Simulation summary

r²SCAN predicts that monoclinic K4NpO12Pu3 in C2/m has a conduction-band effective mass of 2.90 m0.

HSE06 gives K5Na2LiSi8 in P21 a calculated energy band gap of 2.0 eV.